First-principles data

Formula; Symmetry; Functional; Remark; Result
PdCoZr₄; P4/mmm; SevenNet-l3i5 (machine-learned potential); -; "volume of the conventional unit cell 115.1 Å³; number of atoms in the cell 6"
BaPt3Ni2; P6/mmm; DFT (r2SCAN); -; volume of the conventional unit cell (6 atoms) 104.7 Å³
Ga₂Pt₄FeMn; P4/mmm; MACE-MPA-0 (machine-learned potential); -; "volume of the conventional unit cell 118.2 Å³; number of formula units Z 1; volume per atom 14.77 Å³"
HgCdBr₄; P4̄m2; r2SCAN+rVV10; -; "volume of the conventional unit cell 196.1 Å³; number of atoms in the cell 6; volume per atom 32.69 Å³"
Zr₂HfCN₂; Immm; PET-OMat-S (machine-learned potential); -; "volume of the conventional unit cell (Z = 2) 147.6 Å³; volume per atom 12.30 Å³"
Al₈Mn₄La; I4/mmm; DFT (r2SCAN); -; volume of the conventional unit cell (Z = 2) 420.7 Å³
Pt₂NaKTe₄; Cm; DFT-PBE; -; volume of the conventional unit cell (16 atoms) 481.3 Å³
SnNiMn; P6₃/mmc; DFT-PBEsol; -; "volume of the conventional unit cell 86.04 Å³; number of formula units Z 2"
C4N6; Cmce; hybrid DFT (HSE06); -; "volume of the conventional unit cell (Z = 4) 728.8 Å³; volume per atom 18.22 Å³"
MnCo₃O₄; I4̄2m; r2SCAN+U; -; volume of the conventional unit cell (Z = 2) 194.6 Å³
Hf2CS; R-3m; DFT (r2SCAN); -; volume of the conventional unit cell (hexagonal axes, Z = 3) 180.7 Å³
NiHoGe; Pnma; DFT (r2SCAN); -; "volume of the conventional unit cell 207.1 Å³; number of atoms in the cell 12"
In₂Mg₃B₂; P6̄m2; DFT (r2SCAN); -; volume of the conventional unit cell (7 atoms) 117.7 Å³
Cd₂Hg₂MgTe₅; I4̄m2; r2SCAN+rVV10; -; "volume of the conventional unit cell 688.0 Å³; number of formula units Z 2"
Zn₂La₂I; R3̄m; r2SCAN+rVV10; -; "volume of the conventional unit cell (hexagonal axes, 15 atoms) 423.9 Å³; volume per atom 28.26 Å³"
SnIn₄GeS₂; I4̄; DFT (r2SCAN); -; "volume of the conventional unit cell (16 atoms) 470.7 Å³; volume per atom 29.42 Å³"
ZnAu₂Ca₂; Immm; DFT (r2SCAN); -; "volume of the conventional unit cell 229.1 Å³; number of atoms in the cell 10; volume per atom 22.91 Å³"
Na6Ca3P4S16; R3m; DFT (r2SCAN); -; volume of the conventional unit cell (hexagonal axes, Z = 3) 1913 Å³
NiCo₂CrN; P4/mmm; DFT-PBEsol; -; "volume of the conventional unit cell (5 atoms) 50.11 Å³; volume per atom 10.02 Å³"
C₆H₈N₂O₂; P2₁/c; BEEF-vdW; -; "volume of the conventional unit cell 349.2 Å³; number of atoms in the cell 36; volume per atom 9.701 Å³"
MoWSSe₃; P2₁/m; r2SCAN+D3(BJ); -; "volume of the conventional unit cell 238.9 Å³; number of formula units Z 2"
SnAuPd₂; Fm3̄m; LAK; -; volume of the conventional unit cell (Z = 4) 289.9 Å³
AlLa₄Mg; P4/mmm; DFT (r2SCAN); -; "volume of the conventional unit cell 190.7 Å³; number of atoms in the cell 6"
SnPbAu₂Li₄; R3m; MACE-MPA-0 (machine-learned potential); -; "volume of the conventional unit cell (hexagonal axes) 433.9 Å³; number of formula units Z 3"
AlB₂As₃; Cm; hybrid DFT (HSE06); -; "volume of the conventional unit cell 198.1 Å³; number of atoms in the cell 12"
GaInN₂; P3m1; DFT-PBEsol; -; "volume of the conventional unit cell 53.41 Å³; number of atoms in the cell 4"
Mn₂CsP₂; I4/mmm; DFT (r2SCAN); doubtful: the run may have ended in a false, metastable or unconverged electronic or spin state; volume of the conventional unit cell (10 atoms) 214.5 Å³
AlIn₃PAs₃; P3m1; PBE+D3(BJ); -; volume of the conventional unit cell (8 atoms) 212.6 Å³
Be₄NaSb₃; R3̄m; PET-OMat-S (machine-learned potential); -; volume of the conventional unit cell (hexagonal axes, 24 atoms) 491.3 Å³
Sr3Ga2SnPb; Imm2; DFT (LDA); -; "volume of the conventional unit cell (Z = 2) 410.7 Å³; volume per atom 29.34 Å³"
Pu₂Cs₃Cl₈; P1̄; r2SCAN+U; -; "volume of the conventional unit cell 503.9 Å³; number of atoms in the cell 13; volume per atom 38.76 Å³"
NiCo₄Fe; P6/mmm; rVV10; -; "volume of the conventional unit cell 68.15 Å³; number of atoms in the cell 6"